DFT results

formula & space group & method & density of states at the Fermi level [per eV per atom] \\
\hline
Ni5SbSi & P4/mmm & DFT-r2SCAN & 0.45 \\
AlCo8Sc3 & R3m & DFT-r2SCAN & 1.05 \\
CaGa3Mg & I-4m2 & DFT-r2SCAN & 0.21 \\
Te4VZr2 & C2/m & r²SCAN+rVV10 & 0.37 \\